With DFT (r2SCAN), we obtain for Mg$_2$Zr$_3$NiIr$_2$Al [No. 38] a CIELAB lightness L* of 80, a CIE a* of -1, a CIELAB b* (+ yellow, − blue) of 5 and a CIELAB chroma of 5.